With PBEsol+DMFT, we obtain for orthorhombic VNbTa₂N₄ (space group Pmm2, no. 25) a Sommerfeld coefficient γ of 1.104 mJ/(mol K²). Calculations on monoclinic Pd₂TaSe₃ (space group P2₁/m, no. 11) with r2SCAN+rVV10 yield a distance to the convex hull of 101 meV per atom, a cohesive energy E_c of 4.78 eV/atom, an electronic density of states at the Fermi level N(E_F) of 0.42 per eV per atom, a Sommerfeld parameter γ from the bare DOS at E_F of 5.88 mJ/(mol K²), a ρ of 8.32 g/cm³ and a ΔE_f with SOC of -0.552 eV/atom. Calculations on orthorhombic AuNa₃Ge₄ (space group Pmmn, no. 59) with r2SCAN yield a distance to the convex hull of 19 meV per atom, a cohesive energy E_c of 2.98 eV/atom, an electronic density of states at the Fermi level N(E_F) of 0.06 per eV per atom, a Sommerfeld parameter γ from the bare DOS at E_F of 1.04 mJ/(mol K²), a ρ of 4.89 g/cm³ and a ΔE_f with SOC of -0.215 eV/atom. With PBEsol+DMFT, we obtain for the tetragonal VMgGe (100) surface (space group P4/nmm, no. 129) (film thickness 3.8 Å) a Sommerfeld coefficient γ of 13.581 mJ/(mol K²). With PBEsol+DMFT, we obtain for trigonal GaCrVC (space group P3̄m1, no. 164) a Sommerfeld coefficient γ of 6.348 mJ/(mol K²). Calculations on rhombohedral Co₉Ta₂La (space group R3̄m, no. 166) with r2SCAN yield a distance to the convex hull of 105 meV per atom, a cohesive energy E_c of 5.17 eV/atom, an electronic density of states at the Fermi level N(E_F) of 0.94 per eV per atom, a Sommerfeld parameter γ from the bare DOS at E_F of 26.5 mJ/(mol K²), a ρ of 10.62 g/cm³ and a ΔE_f with SOC of 0.020 eV/atom. With r2SCAN, we obtain for monoclinic Ag₅CsF₈ (space group C2/m, no. 12) a distance to the convex hull of 64 meV per atom, a cohesive energy E_c of 3.04 eV/atom, an electronic density of states at the Fermi level N(E_F) of 0.22 per eV per atom, a Sommerfeld parameter γ from the bare DOS at E_F of 7.4 mJ/(mol K²) and a ρ of 5.95 g/cm³. With PBEsol+DMFT, we obtain for tetragonal Ga₄Ru₃Fe (space group P4/mmm, no. 123) a Sommerfeld coefficient γ of 48.552 mJ/(mol K²).